Simulation summary

Cu<sub>4</sub>Cd<sub>2</sub>HfSnS<sub>8</sub> (space group Amm2, #38), +1.6% strain along [100], no Poisson relaxation | HSE | avg. NN distance r<sub>NN</sub> 2.391 Å | minimum first-shell distance around Hf 2.401 Å | maximum distance from Hf to its first-shell neighbors 2.403 Å
ScTaPd<sub>2</sub>Sn<sub>2</sub> (space group Pmn2<sub>1</sub>, #31) | r²SCAN | compression modulus 129 GPa